Calculated properties

formula & space group & functional & result \\
\hline
wurtzite cuprous hydride & - & vdW-DF & cell volume 34.08 Å³; number of formula units Z 2 \\
MgSnAs$_{2}$ & R3m, No. 160 & MACE-MPA-0 (machine-learned potential) & cell volume (hexagonal axes, 12 atoms) 344.3 Å³ \\
Cd$_{3}$ZnTe$_{4}$ & P$\bar{4}$3m, No. 215 & DFT (PBEsol) & cell volume 260.9 Å³; number of formula units Z 1 \\
CoPtPdNi & Pmmm, No. 47 & DFT (PBEsol) & cell volume (4 atoms) 51.07 Å³; volume per atom 12.77 Å³ \\
TlHg₂UCl₆ & Fm3̄m, #225 & r2SCAN+U & cell volume 1486 Å³; number of atoms in the cell 40; volume per atom 37.14 Å³ \\
CaLaZn & I4mm, No. 107 & r2SCAN meta-GGA & cell volume (6 atoms) 184.0 Å³; volume per atom 30.67 Å³ \\
HfFe6Ge6 & P6/mmm & r2SCAN meta-GGA & cell volume 179.5 Å³; number of atoms in the cell 13 \\
NbGe2 & I4/mmm & HSE06 hybrid DFT & cell volume (6 atoms) 96.47 Å³ \\